First-principles data

formula  symmetry  system  method  result
zinc-blende ZnSe  -  under uniaxial strain of -2.4% in the [001] direction, other dimensions fixed  DFT-PBEsol  mean distance to the nearest neighbour 2.419 Å; shortest distance from Zn to its first shell of neighbours 2.419 Å; longest distance from Zn to its first shell of neighbours 2.419 Å
MgO6Sn5  Cm, no. 8  2D form, thickness 1 layer  PBE+D3(BJ)  mean distance to the nearest neighbour 2.135 Å; height between the outermost atoms 2.398 Å; lattice constant a 5.446 Å; lattice constant b 16.30 Å